According to r2SCAN+rVV10, Ac3Bi2Te (space group Immm) has a field gradient Vzz (Bi) of -2.46 ×10²¹ V/m², a field gradient's asymmetry (Bi) of 0.95, a quadrupole coupling size (Bi) of 25.1 MHz, a highest NQR line (Bi) of 3.86 MHz, a field gradient Vzz (Te) of 1.81 ×10²¹ V/m² and a field gradient's asymmetry (Te) of 0.22.
At the r2SCAN+rVV10 level, Ag2AuRbSe2 (space group Pnnm) shows a field gradient Vzz (Se) of -24.3 ×10²¹ V/m² and a field gradient's asymmetry (Se) of 0.90.
At the r²SCAN level, AuCu4Ni (space group C2/m) shows a field gradient Vzz (Ni) of -0.99 ×10²¹ V/m², a field gradient's asymmetry (Ni) of 0.32, a quadrupole coupling size (Ni) of 3.87 MHz and a highest NQR line (Ni) of 1.97 MHz.
According to r2SCAN+rVV10, Y8AsTe4S3 (space group R-3m) has a field gradient Vzz (As) of -0.46 ×10²¹ V/m², a field gradient's asymmetry (As) of 0.00, a quadrupole coupling size (As) of 3.43 MHz, a highest NQR line (As) of 1.72 MHz, a field gradient Vzz (S) of 0.58 ×10²¹ V/m² and a field gradient's asymmetry (S) of 0.36.
According to r²SCAN, Ca3Ga (space group P42/n) has a field gradient Vzz (Ga) of -3.66 ×10²¹ V/m², a field gradient's asymmetry (Ga) of 0.20, a quadrupole coupling size (Ga) of 15.1 MHz and a highest NQR line (Ga) of 7.62 MHz.
At the r2SCAN+rVV10 level, TlPbPS4 (space group P21/m) shows a field gradient Vzz (Tl) of 4.41 ×10²¹ V/m², a field gradient's asymmetry (Tl) of 0.86, a field gradient Vzz (Pb) of 17.1 ×10²¹ V/m², a field gradient's asymmetry (Pb) of 0.59, a field gradient Vzz (P) of 0.67 ×10²¹ V/m² and a field gradient's asymmetry (P) of 0.59.
According to r²SCAN, Ba2GaMg4Si3 (space group P-4m2) has a field gradient Vzz (Ba) of 4.24 ×10²¹ V/m², a field gradient's asymmetry (Ba) of 0.43, a quadrupole coupling size (Ba) of 24.2 MHz, a highest NQR line (Ba) of 12.5 MHz, a field gradient Vzz (Ga) of -13.0 ×10²¹ V/m² and a field gradient's asymmetry (Ga) of 0.00.
According to r²SCAN, AgMgO4V (space group I-4) has a field gradient Vzz (Ag) of 4.59 ×10²¹ V/m², a field gradient's asymmetry (Ag) of 0.00, a field gradient Vzz (Mg) of 0.57 ×10²¹ V/m², a field gradient's asymmetry (Mg) of 0.00, a quadrupole coupling size (Mg) of 2.75 MHz and a highest NQR line (Mg) of 0.826 MHz.
At the r2SCAN+rVV10 level, C16H18Cu3N2O18P4 (space group P-1) shows a field gradient Vzz (N) of 1.75 ×10²¹ V/m², a field gradient's asymmetry (N) of 0.17, a quadrupole coupling size (N) of 0.865 MHz and a highest NQR line (N) of 0.685 MHz.
At the r2SCAN+rVV10 level, C14H13N5O2S (space group P-1) shows a field gradient Vzz (S) of -20.0 ×10²¹ V/m², a field gradient's asymmetry (S) of 0.93, a quadrupole coupling size (S) of 33.6 MHz and a highest NQR line (S) of 19.1 MHz.
According to r²SCAN, MgNbZr2 (space group P4/mmm) has a field gradient Vzz (Mg) of -0.45 ×10²¹ V/m², a field gradient's asymmetry (Mg) of 0.00, a quadrupole coupling size (Mg) of 2.15 MHz, a highest NQR line (Mg) of 0.645 MHz, a field gradient Vzz (Zr) of 4.15 ×10²¹ V/m² and a field gradient's asymmetry (Zr) of 0.00.
According to r2SCAN+rVV10, Bi2Na3ScTe6 (space group C2/m) has a field gradient Vzz (Bi) of -1.00 ×10²¹ V/m², a field gradient's asymmetry (Bi) of 0.91, a quadrupole coupling size (Bi) of 10.2 MHz, a highest NQR line (Bi) of 1.58 MHz, a field gradient Vzz (Sc) of -0.089 ×10²¹ V/m² and a field gradient's asymmetry (Sc) of 0.66.
According to r2SCAN+rVV10, La3PTe2 (space group Immm) has a field gradient Vzz (P) of 2.48 ×10²¹ V/m², a field gradient's asymmetry (P) of 0.20, a field gradient Vzz (Te) of -3.61 ×10²¹ V/m² and a field gradient's asymmetry (Te) of 0.71.
According to r²SCAN, B2Fr2HfO6 (space group R-3m) has a field gradient Vzz (B) of 2.68 ×10²¹ V/m², a field gradient's asymmetry (B) of 0.00, a quadrupole coupling size (B) of 2.63 MHz, a highest NQR line (B) of 1.32 MHz, a field gradient Vzz (O) of -6.64 ×10²¹ V/m² and a field gradient's asymmetry (O) of 0.80.
At the r²SCAN level, CPdZr2 (space group Cmcm) shows a field gradient Vzz (Pd) of 11.2 ×10²¹ V/m², a field gradient's asymmetry (Pd) of 0.62, a quadrupole coupling size (Pd) of 179 MHz, a highest NQR line (Pd) of 50.4 MHz, a field gradient Vzz (C) of 0.45 ×10²¹ V/m² and a field gradient's asymmetry (C) of 0.30.
According to r²SCAN, Cu3Au12Zn (space group P4/mmm) has a field gradient Vzz (Zn) of -0.10 ×10²¹ V/m², a field gradient's asymmetry (Zn) of 0.00, a quadrupole coupling size (Zn) of 0.305 MHz and a highest NQR line (Zn) of 0.092 MHz.
According to r2SCAN+rVV10, Cl6LiThTl (space group P-31c) has a field gradient Vzz (Li) of -0.018 ×10²¹ V/m², a field gradient's asymmetry (Li) of 0.00, a quadrupole coupling size (Li) of 0.018 MHz, a highest NQR line (Li) of 0.009 MHz, a field gradient Vzz (Tl) of -1.39 ×10²¹ V/m² and a field gradient's asymmetry (Tl) of 0.00.
At the r²SCAN level, Fe2Pt3V3 (space group Immm) shows a field gradient Vzz (Fe) of 0.90 ×10²¹ V/m² and a field gradient's asymmetry (Fe) of 0.61.
According to r²SCAN, B2Na3O6Sr (space group P-3m1) has a field gradient Vzz (Sr) of -11.0 ×10²¹ V/m², a field gradient's asymmetry (Sr) of 0.00, a quadrupole coupling size (Sr) of 81.4 MHz, a highest NQR line (Sr) of 13.6 MHz, a field gradient Vzz (B) of 2.73 ×10²¹ V/m² and a field gradient's asymmetry (B) of 0.00.
According to r2SCAN+rVV10, Na2ErYTe4 (space group P2/m) has a field gradient Vzz (Y) of -0.24 ×10²¹ V/m² and a field gradient's asymmetry (Y) of 0.42.
According to r²SCAN, LaRh6In5 (space group Cmmm) has a field gradient Vzz (La) of 4.92 ×10²¹ V/m², a field gradient's asymmetry (La) of 0.27, a quadrupole coupling size (La) of 24.5 MHz and a highest NQR line (La) of 5.22 MHz.
According to r²SCAN, Au3Ba6Cu (space group P2_1/m) has a field gradient Vzz (Cu) of -3.35 ×10²¹ V/m², a field gradient's asymmetry (Cu) of 0.14, a quadrupole coupling size (Cu) of 17.8 MHz and a highest NQR line (Cu) of 8.93 MHz.
According to r2SCAN+rVV10, Nb2AsS10 (space group P21212) has a field gradient Vzz (As) of -6.09 ×10²¹ V/m², a field gradient's asymmetry (As) of 0.92, a quadrupole coupling size (As) of 45.8 MHz and a highest NQR line (As) of 25.9 MHz.
According to r2SCAN+rVV10, K2CaI4 (space group Pbam) has a field gradient Vzz (K) of -0.89 ×10²¹ V/m², a field gradient's asymmetry (K) of 0.94, a quadrupole coupling size (K) of 1.30 MHz, a highest NQR line (K) of 0.737 MHz, a field gradient Vzz (Ca) of -1.40 ×10²¹ V/m² and a field gradient's asymmetry (Ca) of 0.55.
At the r2SCAN+U level, CrF6NaV (space group P-31c) shows a field gradient Vzz (Na) of 0.032 ×10²¹ V/m², a field gradient's asymmetry (Na) of 0.00, a quadrupole coupling size (Na) of 0.081 MHz, a highest NQR line (Na) of 0.040 MHz, a field gradient Vzz (Cr) of 0.99 ×10²¹ V/m² and a field gradient's asymmetry (Cr) of 0.00.
At the r²SCAN level, FeLa3 (space group Cmcm) shows a field gradient Vzz (Fe) of -1.17 ×10²¹ V/m² and a field gradient's asymmetry (Fe) of 0.37.
At the r²SCAN level, Cu2IrY2 (space group C2/c) shows a field gradient Vzz (Y) of -4.56 ×10²¹ V/m², a field gradient's asymmetry (Y) of 0.95, a field gradient Vzz (Cu) of 5.42 ×10²¹ V/m², a field gradient's asymmetry (Cu) of 0.89, a quadrupole coupling size (Cu) of 28.8 MHz and a highest NQR line (Cu) of 16.2 MHz.
According to r²SCAN, CaAg6O8 (space group Fm-3m) has a field gradient Vzz (Ag) of 10.7 ×10²¹ V/m², a field gradient's asymmetry (Ag) of 0.12, a field gradient Vzz (Ca) of 0.00 ×10²¹ V/m², a field gradient Vzz (O) of -14.6 ×10²¹ V/m², a field gradient's asymmetry (O) of 0.00 and a quadrupole coupling size (O) of 9.05 MHz.
At the r²SCAN level, C4TeY6 (space group Cmcm) shows a field gradient Vzz (Te) of -12.4 ×10²¹ V/m² and a field gradient's asymmetry (Te) of 0.37.
At the r²SCAN level, LiPaTa2O8 (space group C2/m) shows a field gradient Vzz (Ta) of 24.9 ×10²¹ V/m², a field gradient's asymmetry (Ta) of 0.45, a quadrupole coupling size (Ta) of 1908 MHz and a highest NQR line (Ta) of 400 MHz.
At the r²SCAN level, Ca3Co4P4 (space group I-43m) shows a field gradient Vzz (Ca) of -6.88 ×10²¹ V/m², a field gradient's asymmetry (Ca) of 0.00, a quadrupole coupling size (Ca) of 6.79 MHz, a highest NQR line (Ca) of 1.45 MHz, a field gradient Vzz (Co) of -0.05 ×10²¹ V/m² and a field gradient's asymmetry (Co) of 0.00.
At the r²SCAN level, BiO6RuTi (space group P312) shows a field gradient Vzz (Bi) of -9.64 ×10²¹ V/m², a field gradient's asymmetry (Bi) of 0.03, a quadrupole coupling size (Bi) of 98.4 MHz, a highest NQR line (Bi) of 16.4 MHz, a field gradient Vzz (Ti) of 1.00 ×10²¹ V/m² and a field gradient's asymmetry (Ti) of 0.03.